Computed values

MnCuPtAu in Pmmm
functional: GGA-PBEsol
volume of the unit cell (4 atoms): 57.03 Å³
volume per atom: 14.26 Å³

Na3MoO4Cl in #129
functional: r²SCAN
unit cell volume (18 atoms): 295.0 Å³

La16IrSi11 in P-4
functional: r²SCAN
cell volume: 808.1 Å³
number of formula units Z: 1

CH3BCl5NSi in P21/m
functional: r2SCAN+rVV10
unit cell volume: 422.1 Å³
number of atoms in the cell: 24
volume per atom: 17.59 Å³

Rb(H2SeO3)(HSeO3) in #19
functional: GGA-PBEsol
cell volume (Z = 4): 658.1 Å³

CsK2Ag3Sb2 in R-3m
functional: r2SCAN-L
unit cell volume (hexagonal axes): 789.3 Å³
number of atoms in the cell: 24

Pr2PtSi3 in #191
functional: r2SCAN+rVV10
unit cell volume: 254.0 Å³
number of formula units Z: 2

HfZr8Os3B12 in #47
functional: r²SCAN
conventional cell volume (24 atoms): 289.9 Å³
volume per atom: 12.08 Å³

Hg9O6Br2 in #1
functional: r2SCAN+D4
cell volume (17 atoms): 334.7 Å³

Ho3Al4 in #71
functional: r²SCAN
volume of the unit cell (14 atoms): 313.5 Å³

rock-salt ZrN
functional: r²SCAN
unit cell volume (8 atoms): 96.45 Å³

SrAgGe2 in #63
functional: r²SCAN
conventional cell volume: 368.0 Å³
number of atoms in the cell: 16